GaCdSbTe (R3m) by r2SCAN+rVV10 and r2SCAN → max. longitudinal piezo coefficient e 0.10 C/m², maximum longitudinal piezoelectric strain coefficient 1.9 pC/N, maximum shear piezoelectric response d<sub>shear</sub> 4.0 pC/N, hydrostatic d coefficient magnitude 1.2 pC/N, largest longitudinal open-circuit electric field per unit uniaxial stress 14.4 mV m/N, max. thickness-mode k² 0.1 %